Calculated properties

La$_2$NHCl$_2$ in Ibam, #72, barium dopant on a lanthanum site by r²SCAN, against HSE06's band edges -> donor ionization energy 2.15 eV, deepest defect level measured from the nearest band edge 1.87 eV, dopant acceptor ionization energy E$_A$ − E$_V$ 1.87 eV
Li₃CeBi₂S₆ in C2/m, #12 by DFT-r2SCAN -> magnetization 0.044 T
ZrMo$_2$O$_8$ in C2/m, #12, oxygen vacancy, Wyck. 4i, x/a = 0.16, y/b = 0, z/c = 0.28 by r²SCAN+rVV10 with HSE06 band edges (remark: further charges may be stable) -> number of unpaired electrons (q = +2) 0.00, number of unpaired electrons (q = +1) 1
LaMgGa in P$\bar{6}$2m, #189, electrons in the conduction band by r²SCAN + spin-orbit coupling (remark: The undoped crystal's own electrons and holes change the coefficient by 10 μV/K or more up to 10²¹ per cm³ at 300 K, up to 10²¹ at 600 K and up to 10²¹ at 900 K, and the second set's often at heavier doping and lower temperature too. Those values hang on the overlap, and on giving electrons and holes the same relaxation time. r2SCAN can close a real gap. HSE06 gives these bands no gap) -> thermopower at 600 K for a doping level of 1e+18 cm⁻³ -19 μV K⁻¹, thermopower at 600 K for a doping level of 1e+19 cm⁻³ -20 μV K⁻¹, thermopower at 600 K for a doping level of 1e+20 cm⁻³ -31 μV K⁻¹, thermopower at 600 K for a doping level of 1e+21 cm⁻³ -65 μV K⁻¹
Zr$_4$FeN$_2$ in Cmcm, #63, ferromagnetically ordered by DFT-HSE06 -> electronic density of states near the Fermi level (within about 0.4 eV) 0.354 states/eV per atom, spin polarisation in the vicinity of the Fermi level 16.71 %
1T-TiSe$_2$ in P$\bar{3}$m1, #164, +1.5% [1$\bar{1}$00] uniaxial strain, lateral dimensions fixed by rev-vdW-DF2 -> reflectivity R(λ = 589 nm) 29.79 %, real part of the complex refractive index at 589 nm 2.354, extinction coefficient at 589 nm 1.470, real part of the complex refractive index at 193 nm 0.889, extinction coefficient at 193 nm 1.332; vs experimental value: unstrained TiSe2 (P-3m1): refractive index 5.92
tetragonal HfO$_2$(001) on hexagonal WN(10$\bar{1}$2), which rearranged by r²SCAN+rVV10 (remark: an idealized interface; this method failed its lab check) -> inverse interfacial capacitance density in the optical limit -0.7 m²/F, EOT adder in the frozen-ion approximation -0.2 Å
Mn$_3$NiAs$_4$ in P2/m, #10 by DFT-r2SCAN -> average QTAIM charge of Mn 0.85 e, average QTAIM charge of Ni 0.19 e, average QTAIM charge of As -0.69 e
ZrAu$_6$Ag in C2/m, #12 by DFT-HSE06 -> electronic density of states near the Fermi level (within about 0.4 eV) 0.321 states/eV per atom
Li$_3$BaCrN$_3$ in R$\bar{3}$, #148 by DFT-r2SCAN -> Li-site V$_{zz}$ 0.103 ×10²¹ V/m², Li quadrupolar asymmetry parameter η$_Q$ 0.94, unsigned quadrupole coupling constant (QCC) of Li 0.099 MHz, maximum lithium nuclear quadrupole resonance (NQR) frequency 0.057 MHz, Ba-site V$_{zz}$ -14.3 ×10²¹ V/m², Ba quadrupolar asymmetry parameter η$_Q$ 0.00
BaPdSe2 in Cmcm by r²SCAN+rVV10 shifted to the HSE06 gap -> index of refraction for a-polarized light (589 nm) 3.68, n (E ∥ b, λ = 589 nm) 2.50, refractive index at 589 nm for light polarized along c 3.67
W$_2$Ag$_2$CuAl$_3$ in P4mm, #99 by LAK -> electronic density of states near the Fermi level (within about 0.2 eV) 0.532 states/eV per atom